First-principles data

Calculations on CoNiPd2 [P-6m2] with HSE yield a volume of the conventional unit cell (Z = 2) of 111.6 Å³. Calculations on Be3MgS2Se2 [R3m, rhombohedral] with GGA-PBEsol yield a volume of the unit cell (hexagonal axes, Z = 3) of 418.7 Å³. Calculations on NbRu5C4 [P4/mmm, tetragonal] with TM yield a volume of the unit cell of 107.6 Å³ and a number of atoms in the cell of 10. Calculations on AgBiTe2 [R3m, rhombohedral] with r2SCAN+rVV10 yield a volume of the conventional unit cell (hexagonal axes, 48 atoms) of 1519 Å³. With r²SCAN, we obtain for Ni6BSi2 [P-62m, hexagonal] a unit cell volume of 89.93 Å³ and a number of formula units Z of 1. With r2SCAN+rVV10, we obtain for Mg7Fe4O8(OH)10 [Cm, monoclinic] a unit cell volume (156 atoms) of 1349 Å³. Calculations on LaRuGe [P4/nmm, tetragonal] with HSE yield a volume of the conventional unit cell (6 atoms) of 132.8 Å³ and a volume per atom of 22.13 Å³. With r2SCAN+rVV10, we obtain for La2Pt2I [P63/mmc, hexagonal] a cell volume V (10 atoms) of 292.0 Å³.